DFT results

[r²SCAN+rVV10] Bi₃InSn₂Se₈ (C2/m), temp. 300 K: cubic forces at classical thermal displacements percent of harmonic = 21, four phonon percent of heat carrying phonons scattering = 11, tunnelling percent of conductivity = 21
[r²SCAN] Tm₂OS₂ (P2₁/c), temp. 600 K: cubic forces at classical thermal displacements percent of harmonic = 22, four phonon percent of heat carrying phonons scattering = 9, tunnelling percent of conductivity = 16
[r²SCAN+rVV10] orthorhombic PdS₂, temp. 600 K: cubic forces at classical thermal displacements percent of harmonic = 21, four phonon percent of heat carrying phonons scattering = 16, tunnelling percent of conductivity = 1